## CaAu2GeS2Se2 (#5), -2.4% biaxial strain in the (100) plane
MACE-MPA-0+D3(BJ) (machine-learned potential) results
volume per atom: 23.9 A^3/atom

## K3HF2 (#71)
r²SCAN+D3(BJ)-ATM results
volume per atom: 19.4 A^3/atom

## MnSnO4 (#109)
DFT-r2SCAN results
volume per atom: 10.7 A^3/atom

## Ge2SiH2SeCl2 (#14)
r²SCAN+rVV10 results
volume per atom: 23.1 A^3/atom

## Cu2ZnCl4 (#111)
DFT-PBEsol results
volume per atom: 20.8 A^3/atom

## La2PdAs (#63)
r²SCAN+rVV10 results
volume per atom: 27.7 A^3/atom

## CsMnSn3O8 (P1)
r²SCAN+U results
volume per atom: 13.7 A^3/atom

## HgZn7S7Se (#156)
Hartree-Fock results
volume per atom: 22.9 A^3/atom

## Tl3Sc2PuTe6 (C2/m)
r²SCAN+rVV10 results
volume per atom: 32.5 A^3/atom

## CaPtSi2 (#63)
DFT-r2SCAN results
volume per atom: 18.6 A^3/atom

## AuAgCl6 (#149)
DFT-PBEsol results
volume per atom: 22.7 A^3/atom

## MnNi14Al (P4/mmm)
DFT-r2SCAN results
volume per atom: 10.8 A^3/atom